Calculated properties

Task: estimate the DFT (PBEsol) result for the (100) surface of NdRh2B2C (I4/mmm) (3.8 Å film).
Answer: maximum local spin moment 3.061 μB

Q: What does r2SCAN meta-GGA give for NiCuBa₂O₄ (C2/m)?
A: The maximum local spin moment is 0.564 μB.

Q: What does DFT (PBEsol) give for K4RuO4 (C2/m)?
A: The maximum local spin moment is 1.239 μB.

As measured, Ni2GeO4 (Fd-3m) has an ordered moment of 2.2 μB (cubic, for Ni, 4.2 K).
Task: estimate the optB86b-vdW result for Ni₂GeO₄ (nickel germanate) (Fd3̄m).
Answer: maximum local spin moment 1.551 μB

Task: estimate the r2SCAN+rVV10 result for an As-for-Se substitution (AsSe) (site 1 of 2) in Ca₅SrSe₆ (C2/m) (on 1 of 18 sublattice sites) (remark: doubtful: differences from other cells or methods may come from unequal k-meshes, smearings or other settings).
Answer: maximum local spin moment 0.546 μB

Task: estimate the LDA+U result for CrCoCu₂O₄ (P3̄m1) (parallel (FM) spin order).
Answer: maximum local spin moment 2.481 μB

Q: What does HISS give for CuK₂C₂O₆ (Fdd2) (external pressure of 3 GPa)?
A: The maximum local spin moment is 0.779 μB.

Q: What does r2SCAN+rVV10 give for MnZrF6 (R-3)?
A: The maximum local spin moment is 4.442 μB.

Task: estimate the HSE06 hybrid DFT result for MnMgC₂O₆ (R3̄) (-0.5% (101̄0) biaxial strain).
Answer: maximum local spin moment 4.501 μB, strain energy 0.311 meV/atom and average in-plane normal stress (+ tensile, − compressive) -1.009 GPa

Task: estimate the r2SCAN meta-GGA result for IrF₄ (iridium tetrafluoride) (Fdd2) (+0.5% (100) biaxial strain).
Answer: maximum local spin moment 0.697 μB, strain energy -0.076 meV/atom and average in-plane normal stress (+ tensile, − compressive) 0.255 GPa

Q: What does HSE06 hybrid DFT give for V₂HfO₆(110) surface (C2/m) (12.9-Å-thick slab)?
A: The maximum local spin moment is 0.803 μB.

Q: What does DFT (PBEsol) give for NiRe₂O₈ (nickel perrhenate) (P3̄m1) (+3% (0001) biaxial strain)?
A: The maximum local spin moment is 1.629 μB.